Calculated properties

Task: estimate the r2SCAN meta-GGA result for SrMgGe2O6 [C2/c].
Answer: computed lowest direct bandgap 4.11 eV

Task: estimate the r2SCAN meta-GGA result for SrRuB2O6 [R-3].
Answer: computed lowest direct bandgap 0.57 eV

Q: What does HSE06 hybrid DFT give for FrRb2At3 [P-3m1]?
A: The computed lowest direct bandgap is 3.85 eV, the computed band gap with SOC is 2.94 eV and the computed direct gap Eg,dir with spin-orbit coupling included is 2.94 eV.

Task: estimate the HSE06 hybrid DFT result for Si6C6H7 [Cc].
Answer: computed lowest direct bandgap 3.71 eV

Task: estimate the HSE06 hybrid DFT result for AlSrSi5O2N7 [P1].
Answer: computed lowest direct bandgap 5.21 eV and computed band gap with SOC 4.75 eV

Task: estimate the HSE06 hybrid DFT result for Mn3SrO4 [P-43m].
Answer: computed lowest direct bandgap 2.42 eV, calculated density 4.43 g/cc and energy relative to competing phases 97 meV atom⁻¹

Q: What does r2SCAN+U give for FeMgCuLaO6 [Pc]?
A: The computed lowest direct bandgap is 0.22 eV.

Task: estimate the HSE06 hybrid DFT result for Al2SiSe [I-42d].
Answer: computed lowest direct bandgap 1.97 eV

Task: estimate the r2SCAN+U result for Sr2YCoO5 [P21].
Answer: computed lowest direct bandgap 1.85 eV

Task: estimate the HSE06 hybrid DFT result for ZrCu2Te3 [P2_1/m].
Answer: computed lowest direct bandgap 0.49 eV, computed band gap with SOC 0.40 eV and computed direct gap Eg,dir with spin-orbit coupling included 0.47 eV

Task: estimate the HSE06 hybrid DFT result for MoB2S4 [P-6m2].
Answer: computed lowest direct bandgap 2.49 eV and computed band gap with SOC 2.01 eV

Q: What does r2SCAN+U give for Cu3YPb2Sr2O8 [Pmna]?
A: The computed lowest direct bandgap is 1.20 eV and the computed band gap with SOC is 1.08 eV.

Task: estimate the HSE06 hybrid DFT result for MoSrBa2O6 [I4/m].
Answer: computed lowest direct bandgap 3.67 eV and computed band gap with SOC 3.62 eV

Task: estimate the HSE06 hybrid DFT result for CoAg5F8 [I-4].
Answer: computed lowest direct bandgap 1.44 eV

Q: What does HSE06 hybrid DFT give for Y4O4S3 [Amm2]?
A: The computed lowest direct bandgap is 3.09 eV and the computed band gap with SOC is 3.09 eV.

Task: estimate the HSE06 hybrid DFT result for Ir2Ba5O9 [P321].
Answer: computed lowest direct bandgap 1.53 eV, computed band gap with SOC 1.54 eV and computed direct gap Eg,dir with spin-orbit coupling included 1.54 eV

Task: estimate the HSE06 hybrid DFT result for NaK3Se4 [Immm].
Answer: computed lowest direct bandgap 1.74 eV and computed band gap with SOC 1.25 eV

Q: What does r2SCAN meta-GGA give for Na5P3O10·6H2O [P-1]?
A: The computed lowest direct bandgap is 5.18 eV.

Q: What does HSE06 hybrid DFT give for Ru2BiLaO7 [Imma]?
A: The computed lowest direct bandgap is 1.00 eV.

Q: What does HSEsol give for PbNa2Br4 [Cmmm]?
A: The computed lowest direct bandgap is 4.15 eV, the computed band gap with SOC is 3.47 eV, the calculated density is 4.36 g/cc and the energy relative to competing phases is 15 meV atom⁻¹.

Task: estimate the HSE06 hybrid DFT result for AlBiBaSe4 [P2_1/m].
Answer: computed lowest direct bandgap 2.23 eV, computed band gap with SOC 1.66 eV and computed direct gap Eg,dir with spin-orbit coupling included 1.78 eV

Task: estimate the HSE06 hybrid DFT result for Ba7B4Se13 [C2/c].
Answer: computed lowest direct bandgap 2.93 eV and computed band gap with SOC 2.81 eV

Q: What does r2SCAN meta-GGA give for AgNaKPS4 [I-4]?
A: The computed lowest direct bandgap is 2.48 eV.

Q: What does HSE06 hybrid DFT give for SrCmAtO6 [P-31c]?
A: The computed lowest direct bandgap is 2.01 eV.